orthorhombic GaTeCl in Pnnm, #58, Ga on the Te site (Ga_Te) by HSE06 (remark: further charges may be stable; From another starting structure this defect rearranged the whole cell, so a lower form exists, its energies are upper limits, and its levels may be wrong) -> triple donor level (+2/+3) above E_v 0.77 eV, triple donor level (+2/+3) below E_c 2.26 eV, double donor level (+1/+2) above E_v 1.01 eV, double donor level (+1/+2) below E_c 2.02 eV, transition level (−1/+1) above E_v 1.37 eV, transition level (−1/+1) below E_c 1.65 eV
Ca2ZnO3 in Cmc21, interstitial Zn by r²SCAN with HSE06 band edges (remark: further charges may be stable) -> double donor level (+1/+2) above E_v 2.82 eV, double donor level (+1/+2) below E_c 1.25 eV, donor level (0/+1) above E_v 3.09 eV, donor level (0/+1) below E_c 0.98 eV
monoclinic gallium(III) oxide, In substituting for Ga paired with N substituting for O (In_Ga–N_O) by r2SCAN -> donor level (0/+1) above E_v 0.57 eV, acceptor level (−1/0) above E_v 1.64 eV
monoclinic Ca11Al14O32 in C2, #5, O-site vacancy (V_O), site 4c at 0.22 0.3 0.63 by HSE06 (remark: further charges may be stable) -> double donor level (+1/+2) above E_v 2.56 eV, double donor level (+1/+2) below E_c 2.34 eV, donor level (0/+1) above E_v 3.21 eV, donor level (0/+1) below E_c 1.69 eV
monoclinic hafnia, F substituting for O paired with S substituting for O (F_O–S_O) by PBE0 (remark: a level of F_O–S_O may be missing) -> transition level (+1/+3) above E_v 2.20 eV, transition level (−1/+1) above E_v 5.74 eV
Si0.3333O0.6667 glass, Eu substituting for Si (Eu_Si), mean over sites by r2SCAN (remark: the same calculation in HSE06 failed its lab check; a learned potential made the glass) -> acceptor level (−1/0) above E_v 1.59 eV, double acceptor level (−2/−1) above E_v 5.86 eV
alpha-aluminum oxide, C substituting for Al paired with Ti substituting for Al (C_Al–Ti_Al) by HSE06 (remark: C_Al–Ti_Al(0) has rearranged away from the named sites) -> transition level (0/+2) above E_v 4.03 eV, transition level (0/+2) below E_c 4.08 eV
monoclinic Ba2GeP2 in P21/c, #14, S substituting for P (S_P), site 4e at 0.24 0.6 0.66 by HSE06 (remark: further charges may be stable) -> transition level (−1/+1) above E_v 0.79 eV, transition level (−1/+1) below E_c 0.15 eV
orthorhombic K2LiInAs2 in Cmce, #64, As self-interstitial (As_i) by HSE06 -> donor level (0/+1) above E_v 0.75 eV, donor level (0/+1) below E_c 0.66 eV, acceptor level (−1/0) above E_v 0.87 eV, acceptor level (−1/0) below E_c 0.54 eV
tetragonal lithium scandate in I41/amd, #141, Li-site vacancy (V_Li) by r²SCAN with HSE06 band edges -> acceptor level (−1/0) above E_v 0.94 eV, acceptor level (−1/0) below E_c 4.81 eV
K5Y2Si4O13F in P21/m, F vacancy by HSE06 (remark: further charges may be stable) -> donor level (0/+1) above E_v 4.21 eV, donor level (0/+1) below E_c 1.96 eV, acceptor level (−1/0) above E_v 5.66 eV, acceptor level (−1/0) below E_c 0.52 eV
tetragonal Cd4TeSe2S in I-42m, #121, vanadium substituting for Cd by r²SCAN+rVV10 with HSE06 band edges -> donor level (0/+1) above E_v 1.25 eV, donor level (0/+1) below E_c 0.31 eV
SrCa8As6 in R-3, As vacancy by r²SCAN+rVV10 with HSE06 band edges (remark: further charges may be stable) -> double donor level (+1/+2) above E_v 0.65 eV, double donor level (+1/+2) below E_c 1.39 eV
monoclinic indium niobate, Nb-site vacancy (V_Nb) by r²SCAN with HSE06 band edges (remark: further charges may be stable) -> acceptor level (−1/0) above E_v 2.10 eV, acceptor level (−1/0) below E_c 2.71 eV
alpha-PbO in P4/nmm, V on Pb's site by r²SCAN+rVV10 with HSE06 band edges (remark: further charges may be stable) -> double donor level (+1/+2) above E_v 0.82 eV, double donor level (+1/+2) below E_c 1.07 eV, donor level (0/+1) above E_v 1.75 eV
AgZn2GaSe4 in I-42m, N on Se's site by HSE06 (remark: further charges may be stable) -> acceptor level (−1/0) above E_v 0.10 eV, acceptor level (−1/0) below E_c 1.74 eV
pyrochlore lutetium stannate, Al substituting for Sn (Al_Sn) by r²SCAN with HSE06 band edges (remark: further charges may be stable) -> acceptor level (−1/0) above E_v 0.96 eV, acceptor level (−1/0) below E_c 3.46 eV
AgBiSCl2 in Cmcm, Sn on Bi's site by HSE06 -> acceptor level (−1/0) above E_v 0.00 eV, acceptor level (−1/0) below E_c 1.96 eV
Lu3Ga5O12 in Ia-3d, N on O's site by HSE06 -> acceptor level (−1/0) above E_v 2.36 eV, acceptor level (−1/0) below E_c 2.84 eV
orthorhombic Cu2CdSiTe2S2 in Fmm2, #42, F substituting for Te (F_Te) by HSE06 (remark: further charges may be stable) -> transition level (−1/+1) above E_v 1.09 eV, transition level (−1/+1) below E_c 0.08 eV
orthorhombic scandium(III) telluride in Fddd, #70, Te-site vacancy (V_Te), site 32h at 0.12 0.37 0.54 by r²SCAN+rVV10 with HSE06 band edges (remark: further charges may be stable) -> double donor level (+1/+2) above E_v 0.56 eV, double donor level (+1/+2) below E_c 0.04 eV, donor level (0/+1) above E_v 0.59 eV, donor level (0/+1) below E_c 0.01 eV
chalcopyrite AgGaS2 in I-42d, F on S's site by HSE06 -> transition level (−1/+1) above E_v 1.84 eV, transition level (−1/+1) below E_c 0.44 eV
trigonal YCuTe2 in P3m1, #156, Y-site vacancy (V_Y) by r²SCAN+rVV10 with HSE06 band edges (remark: further charges may be stable) -> transition level (−2/+1) above E_v 0.11 eV, transition level (−2/+1) below E_c 1.01 eV, triple acceptor level (−3/−2) above E_v 0.19 eV, triple acceptor level (−3/−2) below E_c 0.94 eV
Zr0.3333O0.6667 glass, Zr-site vacancy (V_Zr), mean over sites by r2SCAN (remark: the same calculation in HSE06 failed its lab check; a learned potential made the glass) -> triple acceptor level (−3/−2) above E_v 1.46 eV, transition level (−4/−3) above E_v 1.12 eV, transition level (−4/−2) above E_v 1.29 eV